First-principles data

| Formula | Symmetry | Case | Method | Result |
|---|---|---|---|---|
| rhombohedral calcium uranate | - | temperature: 300 | Boltzmann equation in PET-OMat, on a structure that the potential relaxed and DFT didn't | κC/(κP + κC) at 300 K (phonon BTE, ML potential) 4 %; four-phonon scattering fraction for heat-carrying phonons at 300 K (BTE, MLIP) 5 %; mean free path above which phonons carry half of the heat at 300 K (Boltzmann transport, machine-learned potential) 14.3 nm |
| Al3As2P | I-4m2 | - | PBEsol | lowest optical-branch frequency at the BZ center (negative for an imaginary mode) 88.47 cm-1; lattice thermal conductivity at 300 K, averaged over x, y and z 44.14 W m⁻¹ K⁻¹; basal-plane (⊥ c) lattice thermal conductivity at T = 300 K 48.64 W m⁻¹ K⁻¹; average lattice thermal conductivity of the isotopically pure crystal at 300 K 44.14 W m⁻¹ K⁻¹ |
| γ-sodium ferrite | - | - | r²SCAN with spin-orbit coupling in second variation | K (r2SCAN) 0.00 MJ/m³; MCA energy per magnetic site at the r²SCAN level 0.000 meV; μ_orb of the most magnetic atom (r2SCAN) 0.012 μ_B |
| Ta3TiC4 | P4/mmm | - | r2SCAN | density of electronic states g(E) within roughly 0.2 eV on either side of the Fermi level 0.315 states/eV per atom |
| 1T-palladium ditelluride | - | ε_biax = +2.4% in the (0001) plane, all other strains zero | PET-MAD-S 1.6 (machine-learned potential) | lowest optical-branch frequency at the BZ center (negative for an imaginary mode) 76.35 cm-1 |
| GaN4ScY2 | R-3m | - | PBEsol | ρ_calc 5.899 g/cm³; mean NN distance 2.277 angstrom; a 3.291 angstrom; length of lattice vector c 31.38 angstrom; ⟨d⟩ from the Ga site to its 6 NNs 2.222 angstrom |
| MnNiO6Pb2 | R3 | - | r²SCAN+U | largest local moment 2.68 μ_B; μ_0M_s 0.49 T; energetic preference for ferromagnetism over the lowest-lying alternative ordering 3 meV per magnetic atom |
| C2SiTi | P3m1 | -1% strain applied along the [0001] axis | LDA | effective mass of electrons 0.23 m₀ |